With r2SCAN, we obtain for the (001) facet of Pr2Os3 (Immm) (remark: on (001), next to Os and Pr) a DFT-r2SCAN energy of side-by-side N2 dissociation products of -1.45 eV.